First-principles data

Q: What does r²SCAN give for Ag7Ga3 [C2/m]?
A: The colour CIELAB (L*) is 92, the colour CIELAB (a*) is -1, the colour CIELAB (b*) is 5 and the colour CIELAB (C*) is 5.

Q: What does r²SCAN give for MgPd4Sn2 [R-3m]?
A: The colour CIELAB (L*) is 79, the colour CIELAB (a*) is 7, the colour CIELAB (b*) is 25 and the colour CIELAB (C*) is 26.

Q: What does r²SCAN give for YMoC2 [Pnma]?
A: The colour CIELAB (L*) is 75, the colour CIELAB (a*) is 3, the colour CIELAB (b*) is 1 and the colour CIELAB (C*) is 3.

Task: estimate the r²SCAN result for La2CuAg [Pmc2_1].
Answer: colour CIELAB (L*) 81, colour CIELAB (a*) 1, colour CIELAB (b*) 10 and colour CIELAB (C*) 10

Task: estimate the r²SCAN result for YCr2Si2 [I4/mmm].
Answer: colour CIELAB (L*) 77, colour CIELAB (a*) 4, colour CIELAB (b*) 9 and colour CIELAB (C*) 10

Q: What does r²SCAN give for CaCuP2 [Fmm2]?
A: The colour CIELAB (L*) is 66, the colour CIELAB (a*) is 3, the colour CIELAB (b*) is 4 and the colour CIELAB (C*) is 5.

Task: estimate the r²SCAN result for SrYNi2Si4 [Amm2].
Answer: colour CIELAB (L*) 71, colour CIELAB (a*) 1, colour CIELAB (b*) 2 and colour CIELAB (C*) 2

Q: What does r²SCAN give for Ni12SnSb3 [P4/mmm]?
A: The colour CIELAB (L*) is 81, the colour CIELAB (a*) is 1, the colour CIELAB (b*) is 12 and the colour CIELAB (C*) is 12.